DFT results

Crystal; Symmetry; Functional; Remark; Result
Pt₂Sc₅Sb; No. 140; r2SCAN; -; "unscreened intraband plasma energy 1.65 eV; lowest of the three principal unscreened plasma energies 1.43 eV; first (lowest) plasmon energy 13.86 eV; plasmonic figure of merit −ε′/ε″ at 633 nm 0.21; solar absorptivity of the opaque material 47 %; luminous transmittance T_lum for a 10 nm thin film 41 %"
MgLaY; I4mm; LDA; doubtful: it includes the strain energy of another functional's geometry; enthalpy of formation -0.04 eV atom⁻¹